Calculated properties

r2SCAN+D3(BJ) run on montroydite (HgO) [Pnma], Bi substituting for Hg, 25% Bi (remark: doubtful) finished: ⟨dNN⟩ (dopant site, 2-fold coordination) = 2.166 angstrom, ΔV_atom/V_atom = -3.076 %
r²SCAN run on Sr3In3Ga [C2/m] finished: g(EF) = 0.39 per eV per atom